Computed values

compound, space group, method, result
Ti₂Nb₂CN₃, P4mm, PBEsol, cell volume V 80.73 Å³; number of atoms in the cell 8; volume per atom 10.09 Å³
MgMnAl₂O₆, R3̄, r²SCAN, "cell volume V (hexagonal axes, Z = 6) 537.6 Å³"